B-type dysprosium oxide, magnesium-for-dysprosium substitution, site 4i at 0.47 0 0.19 by r2SCAN with HSE06 band edges -> ZPL position for electron capture by a center of charge 0 4.60 eV, relaxation energy for electron capture in charge state 0 1.08 eV, mean phonon energy of the q → q − 1 electron-capture transition with q = 0 50 meV, lower-bound estimate of the Huang–Rhys parameter S for electron trapping in charge state 0 21.7, classical electron capture barrier ΔE_b (initial charge 0) 2.89 eV, emission peak energy for radiative electron capture in charge state 0 3.53 eV
cadmium pyroborate [No. 2], beryllium-for-boron substitution, site 2i at 0.32 0.87 0.18 by r2SCAN with HSE06 band edges -> ZPL position for electron capture by a center of charge 0 2.87 eV, relaxation energy for electron capture in charge state 0 1.10 eV, mean phonon energy of the q → q − 1 electron-capture transition with q = 0 67 meV, lower-bound estimate of the Huang–Rhys parameter S for electron trapping in charge state 0 16.5, classical electron capture barrier ΔE_b (initial charge 0) 0.71 eV, emission peak energy for radiative electron capture in charge state 0 1.77 eV
Li2W2O7 [P-1], O vacancy, site 2i at 0.08 0.71 0.87 by r2SCAN with HSE06 band edges -> zero-phonon line for hole capture in charge state +1 3.29 eV, lattice relaxation energy for hole capture by the +1 charge state 1.27 eV, mean phonon energy ħω for hole capture at q = +1 71 meV, lower limit on the Huang–Rhys factor for hole capture by a center of charge +1 18.0, classical NMP hole-capture barrier (initial charge state +1) 0.80 eV, photoluminescence peak energy for radiative recombination of a valence-band hole with the defect in charge state +1 2.02 eV
pre-perovskite lead titanate [No. 87], aluminum-for-titanium substitution by r2SCAN with HSE06 band edges (remark: further charges may be stable) -> ZPL position for electron capture by a center of charge 0 2.67 eV, relaxation energy for electron capture in charge state 0 1.08 eV, mean phonon energy of the q → q − 1 electron-capture transition with q = 0 40 meV, lower-bound estimate of the Huang–Rhys parameter S for electron trapping in charge state 0 26.8, classical electron capture barrier ΔE_b (initial charge 0) 0.59 eV, emission peak energy for radiative electron capture in charge state 0 1.59 eV
MgZnSe2 [No. 160], lithium-for-zinc substitution by r2SCAN+rVV10 with HSE06 band edges (remark: further charges may be stable) -> ZPL position for electron capture by a center of charge 0 2.19 eV, relaxation energy for electron capture in charge state 0 0.52 eV, mean phonon energy of the q → q − 1 electron-capture transition with q = 0 29 meV, lower-bound estimate of the Huang–Rhys parameter S for electron trapping in charge state 0 17.7, classical electron capture barrier ΔE_b (initial charge 0) 1.33 eV, emission peak energy for radiative electron capture in charge state 0 1.67 eV
rock-salt lead telluride, tellurium-on-lead antisite defect by r2SCAN+rVV10 with HSE06 band edges (remark: further charges may be stable) -> zero-phonon line for hole capture in charge state 0 0.59 eV, lattice relaxation energy for hole capture by the 0 charge state 0.41 eV, mean phonon energy ħω for hole capture at q = 0 6 meV, lower limit on the Huang–Rhys factor for hole capture by a center of charge 0 68.7, classical NMP hole-capture barrier (initial charge state 0) 0.02 eV
monoclinic aluminum niobate [No. 12], magnesium-for-aluminum substitution by r2SCAN with HSE06 band edges (remark: further charges may be stable) -> ZPL position for electron capture by a center of charge 0 3.23 eV, relaxation energy for electron capture in charge state 0 1.10 eV, mean phonon energy of the q → q − 1 electron-capture transition with q = 0 66 meV, lower-bound estimate of the Huang–Rhys parameter S for electron trapping in charge state 0 16.5, classical electron capture barrier ΔE_b (initial charge 0) 1.03 eV, emission peak energy for radiative electron capture in charge state 0 2.13 eV
Sr-hardystonite (strontium zinc silicate), aluminum-for-silicon substitution by r2SCAN with HSE06 band edges (remark: further charges may be stable) -> ZPL position for electron capture by a center of charge 0 4.22 eV, relaxation energy for electron capture in charge state 0 1.36 eV, mean phonon energy of the q → q − 1 electron-capture transition with q = 0 53 meV, lower-bound estimate of the Huang–Rhys parameter S for electron trapping in charge state 0 25.8, classical electron capture barrier ΔE_b (initial charge 0) 1.49 eV, emission peak energy for radiative electron capture in charge state 0 2.86 eV
CsCuS4 [No. 19], chlorine-for-sulfur substitution, site 4a at 0.18 0.9 0.1 by r2SCAN+rVV10 with HSE06 band edges -> ZPL position for electron capture by a center of charge 0 1.45 eV, relaxation energy for electron capture in charge state 0 0.61 eV, emission peak energy for radiative electron capture in charge state 0 0.85 eV, FWHM at room temperature of the luminescence from electron capture by a centre of charge 0 0.42 eV
Ba2Y2O5 [C2/m], K on Ba's site by r2SCAN with HSE06 band edges -> ZPL position for electron capture by a center of charge 0 3.45 eV, relaxation energy for electron capture in charge state 0 0.91 eV, mean phonon energy of the q → q − 1 electron-capture transition with q = 0 45 meV, lower-bound estimate of the Huang–Rhys parameter S for electron trapping in charge state 0 20.5, classical electron capture barrier ΔE_b (initial charge 0) 1.76 eV, emission peak energy for radiative electron capture in charge state 0 2.54 eV
magnesium oxide [No. 225], palladium interstitial by HSE -> ZPL position for electron capture by a center of charge +1 3.59 eV, mean phonon energy of the q → q − 1 electron-capture transition with q = +1 101 meV
Cd4TeSe3 [P-43m], Se on Cd's site by r2SCAN+rVV10 with HSE06 band edges (remark: further charges may be stable) -> ZPL position for electron capture by a center of charge +1 1.08 eV, relaxation energy for electron capture in charge state +1 0.50 eV, mean phonon energy of the q → q − 1 electron-capture transition with q = +1 17 meV, lower-bound estimate of the Huang–Rhys parameter S for electron trapping in charge state +1 29.4, classical electron capture barrier ΔE_b (initial charge +1) 0.17 eV, emission peak energy for radiative electron capture in charge state +1 0.58 eV